Compound, Space group, Case, Functional, Remark, Result
rhombohedral K₃LuBr₆, R3, -, r2SCAN+rVV10, -, average volume per atom 36.1 Å³ per atom
orthorhombic KUO₂(AsO₄), Cmme, -, DFT-PBE, -, ΔHf -2.27 eV atom⁻¹
Cs2SeBr6, Fm-3m, +2.4% uniaxial strain along [111], DFT-PBEsol, -, static dielectric constant ε0 8.2
antiperovskite Ni₃InN, -, -, PBE+rVV10L, -, DOS near EF (about ±0.2 eV) 0.380 states/eV per atom
orthorhombic U₃O₆F, Immm, -, DFT (r2SCAN), -, average volume per atom 12.2 Å³ per atom
tetragonal ZrTi₂Ga₄, I4/mmm, -, r2SCAN with the coupling to phonons, -, electronic heat capacity coefficient γel (r2SCAN functional) 14.26 mJ/(mol K²)
tetragonal TaIrRh₂, P4/mmm, -, DFT-PBEsol, without LO-TO splitting, highest-frequency Γ mode without LO–TO splitting 225 cm-1
BaPd2Al5, Immm, -, DFT-PBEsol, -, crystal density 5.19 g/cm³; N(EF) 0.32 per eV per atom